Computed values

tetragonal Cu4Ni5 [I4/mmm]
functional: GGA-PBEsol
cell volume V: 193.2 Å³
number of formula units Z: 2

h-magnesium oxide [P63/mmc]
functional: r²SCAN
volume of the unit cell (4 atoms): 44.00 Å³

rhombohedral V3PO7 [R3m]
functional: GGA-PBEsol
unit cell volume (hexagonal axes, 33 atoms): 379.1 Å³

tetragonal AlGa4P4As [I-4m2]
functional: r²SCAN+rVV10
conventional cell volume: 412.4 Å³
number of formula units Z: 2

tetragonal Ru2EuP2 [I4/mmm]
functional: r²SCAN
conventional cell volume: 174.3 Å³
number of formula units Z: 2

rhombohedral K2MgSe2O6 [R-3m]
functional: HSE
unit cell volume (hexagonal axes): 497.0 Å³
number of formula units Z: 3

tetragonal In8CuLa2 [P4/mmm]
functional: r²SCAN
conventional cell volume (Z = 1): 279.8 Å³

Li2InAlS4 [I-42m]
functional: r²SCAN+D3(BJ)-ATM
unit-cell volume: 331.4 Å³
number of formula units Z: 2